Compound  Space group  Functional  Result
Au2Pb3  No. 194  DFT (PBEsol)  cell volume V 263.3 Å³; number of atoms in the cell 10
cubic strontium zirconate  -  DFT-LDA  unit cell volume (Z = 1) 68.65 Å³
SrGe2Cl4  No. 164  HSEsol  unit cell volume 221.1 Å³; number of atoms in the cell 7
Zr3Al3Si4  No. 65  r2SCAN meta-GGA  cell volume 336.0 Å³; number of formula units Z 2; volume per atom 16.80 Å³